DFT results

Compound & Space group & Case & Theory & Remark & Result \\
\hline
heidornite (Na$_{2}$Ca$_{3}$B$_{5}$O$_{18}$S$_{2}$H$_{2}$Cl) & - & substitutional Si impurity at the B site, Wyckoff position 8f (0.17, 0.01, 0.82) & r2SCAN with HSE06 band edges & - & zero-phonon energy for hole capture at a centre of charge -1 5.17 eV; reorganization energy for hole capture by the q = -1 defect 2.36 eV; mean phonon energy ħω for hole capture at q = -1 69 meV; classical activation barrier to radiationless hole capture at a centre of charge -1 0.84 eV; luminescence band maximum for radiative capture of a hole by the defect with charge -1 2.81 eV; photoluminescence linewidth at 300 K for recombination of a valence-band hole with the defect in charge state -1 1.02 eV \\
NaInSnS4 & I-4 & S vacancy & r2SCAN+rVV10 with HSE06 band edges & - & zero-phonon energy for hole capture at a centre of charge +1 1.62 eV; reorganization energy for hole capture by the q = +1 defect 0.79 eV; mean phonon energy ħω for hole capture at q = +1 23 meV; classical activation barrier to radiationless hole capture at a centre of charge +1 0.21 eV; luminescence band maximum for radiative capture of a hole by the defect with charge +1 0.82 eV; photoluminescence linewidth at 300 K for recombination of a valence-band hole with the defect in charge state +1 0.49 eV \\
orthorhombic GaScMgO$_{4}$ & Imma & substitutional Zr impurity at the Sc site & r2SCAN with HSE06 band edges & further charges may be stable & zero-phonon energy for hole capture at a centre of charge 0 4.33 eV; reorganization energy for hole capture by the q = 0 defect 0.81 eV; mean phonon energy ħω for hole capture at q = 0 79 meV; lower bound on the HR factor for hole capture at charge 0 10.2; classical activation barrier to radiationless hole capture at a centre of charge 0 3.85 eV; luminescence band maximum for radiative capture of a hole by the defect with charge 0 3.53 eV \\
monoclinic BiHSe$_{2}$O$_{6}$ & Cc & substitutional F impurity at the O site, 4a (0.22, 0.33, 0.62) & r2SCAN+rVV10 with HSE06 band edges & further charges may be stable & zero-phonon energy for hole capture at a centre of charge -1 2.55 eV; reorganization energy for hole capture by the q = -1 defect 1.24 eV; mean phonon energy ħω for hole capture at q = -1 51 meV; classical activation barrier to radiationless hole capture at a centre of charge -1 0.34 eV; luminescence band maximum for radiative capture of a hole by the defect with charge -1 1.30 eV; photoluminescence linewidth at 300 K for recombination of a valence-band hole with the defect in charge state -1 0.68 eV \\
tetragonal Zn$_{2}$HgMgS$_{4}$ & I$\bar{4}$2m & Hg vacancy & r2SCAN with HSE06 band edges & further charges may be stable & ZPL of the conduction-band-to-defect transition (initial charge state -1) 1.34 eV; lattice relaxation energy for electron capture by the -1 charge state 0.51 eV; average phonon energy for electron capture in charge state -1 27 meV; HR factor S, lower limit (e⁻ capture, charge state -1) 18.9; classical CC-diagram barrier to nonradiative electron trapping by a defect of charge -1 0.34 eV; peak photon energy emitted if electron capture by the -1 charge state is radiative 0.83 eV \\
orthorhombic MgCu$_{2}$SiSe$_{2}$S$_{2}$ & Fmm2 & Se vacancy & r2SCAN with HSE06 band edges & - & ZPL of the conduction-band-to-defect transition (initial charge state +2) 1.69 eV; lattice relaxation energy for electron capture by the +2 charge state 0.32 eV; average phonon energy for electron capture in charge state +2 32 meV; HR factor S, lower limit (e⁻ capture, charge state +2) 10.2; classical CC-diagram barrier to nonradiative electron trapping by a defect of charge +2 1.45 eV; peak photon energy emitted if electron capture by the +2 charge state is radiative 1.37 eV \\
SrMgB2O5 & P21/c & Si on B's site, site 4e at 0.36 0.63 0.12 & r2SCAN with HSE06 band edges & - & zero-phonon energy for hole capture at a centre of charge -1 4.18 eV; reorganization energy for hole capture by the q = -1 defect 1.89 eV; mean phonon energy ħω for hole capture at q = -1 81 meV; lower bound on the HR factor for hole capture at charge -1 23.2; classical activation barrier to radiationless hole capture at a centre of charge -1 0.69 eV; luminescence band maximum for radiative capture of a hole by the defect with charge -1 2.29 eV \\
orthorhombic CaSr$_{3}$O$_{4}$ & Cmmm & Ca vacancy & r2SCAN with HSE06 band edges & - & ZPL of the conduction-band-to-defect transition (initial charge state -1) 3.36 eV; lattice relaxation energy for electron capture by the -1 charge state 0.73 eV; average phonon energy for electron capture in charge state -1 42 meV; HR factor S, lower limit (e⁻ capture, charge state -1) 17.2; classical CC-diagram barrier to nonradiative electron trapping by a defect of charge -1 2.38 eV; peak photon energy emitted if electron capture by the -1 charge state is radiative 2.63 eV \\